Calculated properties

| Formula | Space group | Theory | Result |
|---|---|---|---|
| Be2CdHgS4 | #156 | PBE+D3 | conventional cell volume (8 atoms) 155.2 Å³ |
| CuIrSc | #63 | HSE | unit cell volume (Z = 4) 192.6 Å³ |
| Ni2Sc2Sn | #127 | GGA-PBE | volume of the conventional unit cell 172.3 Å³; number of formula units Z 2 |
| AlB2-type TiB2 | P6/mmm | r2SCAN+SOC | unit cell volume 25.53 Å³; number of atoms in the cell 3 |
| Ni5Pd3 | #123 | r²SCAN | unit cell volume (8 atoms) 98.80 Å³ |
| Fe9NiPdPt | #38 | EAM (force field) | volume of the unit cell 289.4 Å³; number of atoms in the cell 24 |
| δ-NbNi3 | - | PET-OMATPES (a learned potential that was trained on r2SCAN), at its own relaxed structure and not DFT's | unit cell volume (8 atoms) 97.12 Å³ |
| Hf4PtSi5 | C2/m | r²SCAN | conventional cell volume 325.8 Å³; number of formula units Z 2 |
| K3Cu3As2 | R-3m | r2SCAN+rVV10 | conventional cell volume (hexagonal axes, 24 atoms) 570.9 Å³ |
| FeMnPt6 | #123 | r²SCAN | cell volume (8 atoms) 118.8 Å³ |
| AgCu3 | #65 | r²SCAN | volume of the unit cell 207.4 Å³; number of formula units Z 4; volume per atom 12.96 Å³ |
| Ag16Hg7PdGe8S32 | P1 | r2SCANh | unit-cell volume (Z = 1) 1464 Å³ |